Calculated properties

| formula | space group | theory | remark | result |
|---|---|---|---|---|
| ScC | Cmcm | r2SCAN meta-GGA | - | cell volume V (Z = 4) 103.6 Å³ |
| orthorhombic AlK3P2 | #72 | r2SCAN+SOC | - | cell volume V (24 atoms) 693.9 Å³ |
| Ba3Mn2Cd4Sb6 | I4/mmm | r2SCAN+rVV10 | - | cell volume V (30 atoms) 885.9 Å³ |
| PbZnSnTe3 | Imm2 | MACE-MPA-0 (machine-learned potential) | - | cell volume V (12 atoms) 368.8 Å³ |
| orthorhombic Al8CuRuMo2 | #25 | r2SCAN meta-GGA | - | cell volume V (12 atoms) 212.5 Å³ |
| ScNbSe3 | R-3 | DFT (PBE) | - | cell volume V (hexagonal axes) 673.8 Å³; number of formula units Z 6 |
| tetragonal CdMgTe2 | #122 | SevenNet-l3i5+D3(BJ) (machine-learned potential) | - | cell volume V 540.9 Å³; number of formula units Z 4 |
| monoclinic WVSi4 | #12 | DFT (PBEsol) | - | cell volume V (12 atoms) 155.5 Å³ |
| hexagonal V2WBa3O9 | #194 | PBE+U | - | cell volume V 420.3 Å³; number of atoms in the cell 30; volume per atom 14.01 Å³ |
| PtIBr3 | Cc | r2SCAN+rVV10 | - | cell volume V (Z = 4) 594.0 Å³; volume per atom 29.70 Å³ |
| hexagonal WTa2N3 | #189 | revPBE | - | cell volume V (6 atoms) 69.17 Å³ |
| YGaSc3InN6 | Cm | DFT (PBEsol) | - | cell volume V 281.2 Å³; number of atoms in the cell 24; volume per atom 11.72 Å³ |
| orthorhombic Ti2HfGeO8 | #65 | DFT (PBEsol) | - | cell volume V (24 atoms) 254.9 Å³; volume per atom 10.62 Å³ |
| monoclinic PbHgAg2S2Te2 | #5 | r2SCAN meta-GGA | - | cell volume V (Z = 2) 475.2 Å³ |
| Ni | Fm-3m | EAM (force field) | - | cell volume V (4 atoms) 43.61 Å³ |
| triclinic Cu3B2O6 | #2 | r2SCAN+U+rVV10 | - | cell volume V 218.5 Å³; number of atoms in the cell 22 |
| tetragonal TiO2 | #137 | DFT (PBE) | - | cell volume V 61.22 Å³; number of atoms in the cell 6; volume per atom 10.20 Å³ |
| rhombohedral InLiTe2 | #160 | DFT (PBE) | - | cell volume V (hexagonal axes, Z = 3) 410.4 Å³ |
| tetragonal In8AuCuMn2 | #89 | DFT (PBEsol) | not the ground state | cell volume V (12 atoms) 244.8 Å³; volume per atom 20.40 Å³ |
| orthorhombic ordered W0.75Mo0.25S2 | #25 | CHGNet 0.3.0+D3(BJ) (machine-learned potential) | - | cell volume V 212.1 Å³; number of atoms in the cell 12; volume per atom 17.68 Å³ |
| cubic AlLaO3 | - | MACE-MPA-0 (machine-learned potential) | - | cell volume V (5 atoms) 55.51 Å³ |
| C15 Pt2Ce | - | DFT (PBE) | - | cell volume V (24 atoms) 468.5 Å³; volume per atom 19.52 Å³ |
| Pd2InGa | Fm-3m | r2SCAN meta-GGA | - | cell volume V (16 atoms) 257.8 Å³ |
| rhombohedral Bi2SnSe2Te2 | #160 | r2SCAN+rVV10 | - | cell volume V (hexagonal axes) 658.7 Å³; number of formula units Z 3; volume per atom 31.37 Å³ |